DFT results

Compound, Space group, System, Theory, Remark, Result
TaPt, Cmcm, -, BEEF-vdW, -, volume 17 Å^3/atom
Hf3TiRh2, P4mm, "-2.25% biaxial strain in the (001) plane, other dimensions held", DFT (r2SCAN), -, softest optical mode frequency at q = 0 (negative if unstable) 71.24 1/cm
SrPdGa6, P4/mmm, -, DFT (r2SCAN), -, wavelength of the reflectance dip 610 nm; reflectance at the dip 56 %
Ra2NBr, R-3m, -, r²SCAN+rVV10, -, Br-site V_zz 4.92 ×10²¹ V/m²; EFG asymmetry (Br) 0.00; magnitude of C_Q(Br) 36.7 MHz; highest nuclear quadrupole resonance frequency of bromine 18.4 MHz
Cd2Al, Cmmm, -, PET-OMAD-S (machine-learned potential), -, softest optical mode frequency at q = 0 (negative if unstable) 48.14 1/cm
amorphous Al57Si25Mg18 oxide, -, -, r²SCAN+rVV10, a learned potential made the glass, Cahill-Pohl minimum thermal conductivity at 300 K 1.3 W/m-K; glass-limit thermal conductivity from Cahill's formula for T ≫ Θ_D 1.7 W/m-K; longitudinal sound velocity v_l 7.42 km/s; transverse speed of sound 4.00 km/s
La3PdPt2In3, P-62m, -, DFT (r2SCAN), "metallic, and in good metals electrons carry most of the heat", ratio of bulk to shear moduli (K/G) 2.78; longitudinal speed of sound 3.69 km/s; transverse elastic wave velocity v_t 1.82 km/s; average elastic wave velocity v_m 2.04 km/s; θ_Debye 210 K; minimum lattice thermal conductivity κ_min 0.49 W/m-K
amorphous 59Ta2O5–41La2O3 (mol%), -, -, DFT (r2SCAN), a learned potential made the glass, low-frequency dielectric constant 19.880
NiAu2InO6, C2/c, -, r²SCAN+U, -, net spin moment 0.0 Bohr magnetons per atom
MnNi7As2Te2, I4/mmm, -, DFT (r2SCAN), -, Mn-3d N(E_F) per eV per Mn atom 0.25; Ni-3d N(E_F) per eV per Ni atom 0.46; As-4s N(E_F) per eV per As atom 0.026; As-4p N(E_F) per eV per As atom 0.30; Te-5s N(E_F) per eV per Te atom 0.034; Te-5p N(E_F) per eV per Te atom 0.45
PdGe2TeS4Se, P1, using the PdPt2TeS4Se cell parameters, r²SCAN+D3(BJ), -, N(E) within ~0.2 eV of E_F 0.167 states/eV per atom
cubic Laves phase NbCo2, -, "Bi atom occupying a Nb lattice site, 1 of 8 replaced", WC, doubtful: it includes the strain energy of another functional's geometry, substitutional energy 1.5 eV
Zr2CoIrSb2, Pm, -, DFT (r2SCAN), -, average Bader volume of Zr 14.5 Å3; average Bader volume of Co 16.3 Å3; average Bader volume of Ir 24.3 Å3; average Bader volume of Sb 24.9 Å3
TiVS3, R-3, -, DFT (r2SCAN), -, energy above the ground-state hull 39 meV/atom; cohesive energy per atom 5.07 eV per atom; theoretical density 3.66 g cm⁻³
CdSbS2Cl, Pnma, -, "HSE06, with r²SCAN's spin-orbit correction", -, computed absorber energy bandgap (E_g) in the photodiode 2.42 eV
AgCuOTe, P4/nmm, -, DFT (r2SCAN), -, Ag-site V_zz -2.90 ×10²¹ V/m²; EFG asymmetry (Ag) 0.11; Cu-site V_zz -7.78 ×10²¹ V/m²; EFG asymmetry (Cu) 0.07; magnitude of C_Q(Cu) 41.4 MHz; highest nuclear quadrupole resonance frequency of copper 20.7 MHz